* CSiO₄ (space group F4̄3m): DFT-PBEsol unit cell volume 321.1 Å³, number of formula units Z 4
* Hf₂NiIr (space group Fm3̄m): r²SCAN-L cell volume V 268.7 Å³, number of formula units Z 4
* MgZnPb (space group P6₃/mmc): DFT-HSE06 conventional cell volume (6 atoms) 135.7 Å³
* YScN₂ (space group C2/m): DFT-PBE cell volume 210.9 Å³, number of formula units Z 4